Calculated properties

Within the Bethe-Salpeter equation (on r2SCAN's bands), Sc2In4O9 in P-3c1, no. 165 is found to have a BSE binding energy of the lowest singlet exciton of 0.238 eV, an energy of the lowest singlet exciton relative to the lowest triplet of 24.0 meV, a splitting between the lowest singlet and the first non-dark singlet of 0.000 meV and an energy separation from S_1 to the first bright excitonic state of 126 meV.

PbSiF6 (lead hexafluorosilicate) in P2/c, no. 13 was studied in the Bethe-Salpeter equation (on r2SCAN's bands), where its BSE binding energy of the lowest singlet exciton equals 1.379 eV, its energy of the lowest singlet exciton relative to the lowest triplet equals 1050.4 meV, its first bright exciton's oscillator strength in its most strongly absorbed polarisation equals 21.2 per nm³, its first bright exciton's total oscillator strength equals 7.06 per nm³, its splitting between the lowest singlet and the first non-dark singlet equals 51 meV and its energy separation from S_1 to the first bright excitonic state equals 51 meV.